Calculations on Ga₂Te₃ (gallium telluride) [Cc, monoclinic] with HSE06+D3 yield a cell volume V of 592.4 Å³, a number of atoms in the cell of 20 and a volume per atom of 29.62 Å³.

Calculations on In₃SSeTe [P3m1, trigonal] with TM yield a cell volume V of 151.0 Å³ and a number of formula units Z of 1.

Calculations on FNTh [R3̄m, rhombohedral] with r2SCAN yield a unit-cell volume (hexagonal axes, Z = 6) of 282.7 Å³ and a volume per atom of 15.70 Å³.

With r2SCAN, we obtain for WMnB₂ (tungsten manganese boride) [Amm2, orthorhombic] a volume of the unit cell of 76.48 Å³ and a number of atoms in the cell of 8.

Calculations on CaCo₂O₃ (calcium cobalt oxide) [Cmmm, orthorhombic] with PBEsol (remark: doubtful) yield a cell volume of 134.0 Å³, a number of atoms in the cell of 12 and a volume per atom of 11.17 Å³.

Calculations on ZrWAl₆ intermetallic [P4/mmm, tetragonal] with r2SCAN yield a cell volume of 127.9 Å³, a number of atoms in the cell of 8 and a volume per atom of 15.99 Å³.

With r2SCAN, we obtain for HgMgMn₂STe₃ [Pm, monoclinic] (remark: not the ground state) a volume of the conventional unit cell (8 atoms) of 245.4 Å³ and a volume per atom of 30.68 Å³.

With r2SCAN, we obtain for Sc₂ZrZn intermetallic [P4mm, tetragonal] a cell volume V of 86.62 Å³ and a number of atoms in the cell of 4.

Calculations on Sc₂AlTl intermetallic [Fm3̄m, cubic] with LDA yield a volume of the unit cell of 319.8 Å³ and a number of atoms in the cell of 16.

Calculations on Zr3GeO8 [Pmmm] with r2SCAN+SOC yield a unit cell volume (Z = 1) of 144.7 Å³.

With PBE, we obtain for WPb2 [P6222] a unit cell volume of 203.4 Å³ and a number of atoms in the cell of 9.

Calculations on La2PoO2 [I4/mmm] with r2SCAN yield a cell volume (10 atoms) of 231.7 Å³.

Calculations on Al₂AsIn₃Sb₄ [R3m, rhombohedral] with PBEsol yield a unit cell volume (hexagonal axes) of 933.2 Å³ and a number of formula units Z of 3.

Calculations on Tl5Br4I [C2/m] with PET-OMat-S (machine-learned potential) yield a volume of the conventional unit cell of 800.1 Å³ and a number of atoms in the cell of 20.

Calculations on K2AuBi [Cmcm] with Hartree-Fock yield a unit cell volume of 654.3 Å³ and a number of formula units Z of 4.

Calculations on GeLaPt₂Si [Pmm2, orthorhombic] with PBE yield a volume of the unit cell (10 atoms) of 194.0 Å³ and a volume per atom of 19.40 Å³.

Calculations on BN [P6̄m2, hexagonal] with r2SCAN+rVV10 yield a unit cell volume (Z = 2) of 34.96 Å³ and a volume per atom of 8.740 Å³.

With PET-OMat-S (machine-learned potential), we obtain for GeNi₂Si [P2₁, monoclinic] a conventional cell volume of 98.64 Å³, a number of atoms in the cell of 8 and a volume per atom of 12.33 Å³.

With r2SCAN, we obtain for corundum-type In2O3 [R-3c] a unit cell volume (hexagonal axes) of 382.8 Å³, a number of atoms in the cell of 30 and a volume per atom of 12.76 Å³.

With r2SCAN, we obtain for CaCu₈Sn₃ intermetallic [P3m1, trigonal] a cell volume of 185.8 Å³, a number of atoms in the cell of 12 and a volume per atom of 15.48 Å³.

Calculations on Ag₂AsBa₂Sb [P6̄m2, hexagonal] with B3LYP yield a volume of the conventional unit cell of 189.7 Å³ and a number of formula units Z of 1.

With r2SCAN+D4, we obtain for Mg2BiAsO6 [Cmcm] a conventional cell volume of 516.8 Å³, a number of atoms in the cell of 40 and a volume per atom of 12.92 Å³.

With r2SCAN, we obtain for CsMnF₄ (cesium manganese fluoride) [P4/n, tetragonal] a conventional cell volume of 400.8 Å³ and a number of formula units Z of 4.

With PBE, we obtain for AuCu3Sn4 [C2/m] a volume of the conventional unit cell (16 atoms) of 327.5 Å³.

Calculations on In3GaAsSb3 [Pmm2] with r2SCAN yield a cell volume of 255.6 Å³, a number of atoms in the cell of 8 and a volume per atom of 31.95 Å³.

With r2SCAN+D4, we obtain for BaCd₃Te₄ (barium cadmium telluride) [P4/mmm, tetragonal] a cell volume V (Z = 1) of 259.0 Å³ and a volume per atom of 32.37 Å³.

Calculations on K₃Mo₄O₁₂ (potassium molybdenum oxide) [R3̄, rhombohedral] with HSE06 yield a volume of the unit cell (hexagonal axes, Z = 6) of 2172 Å³.

With PBEsol, we obtain for AsNb₄P₃ [Fdd2, orthorhombic] a unit cell volume (64 atoms) of 1020 Å³ and a volume per atom of 15.93 Å³.

With PET-OMat-S (machine-learned potential), we obtain for Fe₃Os₂RuTa₃Zn₃ [Imm2, orthorhombic] a unit cell volume of 340.5 Å³ and a number of formula units Z of 2.

Calculations on Au₇Ga₃ intermetallic [P6₃mc, hexagonal] with r2SCAN yield a unit cell volume (Z = 2) of 359.0 Å³ and a volume per atom of 17.95 Å³.

With PET-OMat-S (machine-learned potential), we obtain for KBaTi₂O₆ (potassium barium titanium oxide) [Fm3̄m, cubic] a volume of the conventional unit cell of 513.2 Å³, a number of formula units Z of 4 and a volume per atom of 12.83 Å³.

Calculations on RuGa₃ intermetallic [P4₂/mnm, tetragonal] with r2SCAN yield a unit cell volume (16 atoms) of 280.8 Å³.